Calculated properties

K2LiYP2 (Ibam, no. 72)
functional: HSEsol
unit cell volume: 652.3 Å³
number of atoms in the cell: 24

Ga4BPAs4 (Imm2)
functional: LAK
unit cell volume: 424.2 Å³
number of atoms in the cell: 20
volume per atom: 21.21 Å³

AuFeFBr3 (P1)
functional: r2SCAN+D3(BJ)
volume of the conventional unit cell: 165.5 Å³
number of formula units Z: 1

CaCu2ZnO4 (P4_2/mmc, no. 131)
functional: r²SCAN
volume of the conventional unit cell: 175.0 Å³
number of formula units Z: 2

ScInN2 (R-3m, no. 166)
functional: r²SCAN
conventional cell volume (hexagonal axes): 287.8 Å³
number of formula units Z: 6

LaCo2B2 (I4/mmm, no. 139)
functional: r²SCAN
conventional cell volume (Z = 2): 131.9 Å³
volume per atom: 13.19 Å³

Pd5In2 (Cccm, no. 66)
functional: r²SCAN
conventional cell volume: 468.6 Å³
number of atoms in the cell: 28

cesium hexafluorozirconate (Cs2ZrF6) (P-3m1, no. 164)
functional: revPBE0+SOC
volume of the conventional unit cell: 198.5 Å³
number of formula units Z: 1

ZrNb2CrN4 (Cm, no. 8)
functional: MACE-MPA-0 (machine-learned potential)
unit cell volume (Z = 2): 174.5 Å³
volume per atom: 10.90 Å³

B2 WMo
functional: RPBE
unit cell volume (2 atoms): 32.42 Å³

CsCaAl6Ge2 (P4/mmm, no. 123)
functional: GGA-PBE
conventional cell volume: 245.3 Å³
number of atoms in the cell: 10

NaCdBi (F-43m, no. 216)
functional: HSEsol
unit-cell volume: 347.5 Å³
number of formula units Z: 4

4H-germanium
functional: LDA
cell volume: 174.4 Å³
number of atoms in the cell: 8
volume per atom: 21.80 Å³

barium zincate (BaZnO2) (P3_121, no. 152)
functional: r²SCAN
conventional cell volume: 201.5 Å³
number of atoms in the cell: 12

Be5Ga4B6S20 (I-4, no. 82)
functional: HSEsol
unit cell volume: 1082 Å³
number of atoms in the cell: 70
volume per atom: 15.45 Å³

ZrRu2Sb (P4/mmm, no. 123)
functional: PET-MAD-S 1.6 (machine-learned potential)
cell volume (Z = 1): 67.34 Å³
volume per atom: 16.83 Å³